Calculated properties

| crystal | functional | birefringence Δn at 589 nm for a photon energy below the direct gap | sub-direct-gap refractive index n(589 nm) |
|---|---|---|---|
| TiMnO₃-I | r²SCAN+U with independent particles and r²SCAN+U's gap, at 589 nm | 0.139 | 2.60 |